Computed values

| Crystal | Space group | Theory | Result |
|---|---|---|---|
| DySnGe | Cmcm, no. 63 | r2SCAN | EFG Vzz (Sn) -17.7 ×10²¹ V/m²; asymmetry parameter η of the Sn EFG tensor 0.14; EFG Vzz (Ge) -10.9 ×10²¹ V/m²; asymmetry parameter η of the Ge EFG tensor 0.63; Ge quadrupolar coupling constant CQ (absolute value) 51.8 MHz; maximum germanium nuclear quadrupole resonance (NQR) frequency 8.34 MHz |
| RhSbO4 | Pnc2 | r2SCAN | EFG Vzz (Rh) 5.21 ×10²¹ V/m²; asymmetry parameter η of the Rh EFG tensor 0.00; EFG Vzz (Sb) -9.21 ×10²¹ V/m²; asymmetry parameter η of the Sb EFG tensor 0.26; Sb quadrupolar coupling constant CQ (absolute value) 121 MHz; maximum antimony nuclear quadrupole resonance (NQR) frequency 35.8 MHz |
| Tm5(BO3)2F9 | C2/c | r2SCAN | EFG Vzz (B) 2.92 ×10²¹ V/m²; asymmetry parameter η of the B EFG tensor 0.04; B quadrupolar coupling constant CQ (absolute value) 2.87 MHz; maximum boron nuclear quadrupole resonance (NQR) frequency 1.43 MHz |
| La2Cr2C3 | C2/m | r2SCAN | EFG Vzz (La) 10.7 ×10²¹ V/m²; asymmetry parameter η of the La EFG tensor 0.87; La quadrupolar coupling constant CQ (absolute value) 53.4 MHz; maximum lanthanum nuclear quadrupole resonance (NQR) frequency 10.5 MHz; EFG Vzz (Cr) 4.51 ×10²¹ V/m²; asymmetry parameter η of the Cr EFG tensor 0.77 |
| NbOI2 (niobium oxide diiodide) | C2, no. 5 | r2SCAN+rVV10 | EFG Vzz (Nb) -18.8 ×10²¹ V/m²; asymmetry parameter η of the Nb EFG tensor 0.16; Nb quadrupolar coupling constant CQ (absolute value) 145 MHz; maximum niobium nuclear quadrupole resonance (NQR) frequency 24.1 MHz; EFG Vzz (O) -2.52 ×10²¹ V/m²; asymmetry parameter η of the O EFG tensor 0.03 |
| Na5CoO2Te | P4/mmm, no. 123 | r2SCAN | EFG Vzz (Co) 6.07 ×10²¹ V/m²; asymmetry parameter η of the Co EFG tensor 0.00; Co quadrupolar coupling constant CQ (absolute value) 61.7 MHz; maximum cobalt nuclear quadrupole resonance (NQR) frequency 13.2 MHz; EFG Vzz (O) 0.149 ×10²¹ V/m²; asymmetry parameter η of the O EFG tensor 0.00 |
| Cs2NaRhI6 | Fm-3m | r2SCAN+rVV10 | EFG Vzz (Cs) 0.00 ×10²¹ V/m²; EFG Vzz (Na) 0.00 ×10²¹ V/m²; EFG Vzz (Rh) 0.00 ×10²¹ V/m²; EFG Vzz (I) 60.3 ×10²¹ V/m²; asymmetry parameter η of the I EFG tensor 0.00; I quadrupolar coupling constant CQ (absolute value) 1003 MHz |
| Y3CSe2 | Immm, no. 71 | r2SCAN | EFG Vzz (C) 1.75 ×10²¹ V/m²; asymmetry parameter η of the C EFG tensor 0.14; EFG Vzz (Se) 4.11 ×10²¹ V/m²; asymmetry parameter η of the Se EFG tensor 0.25 |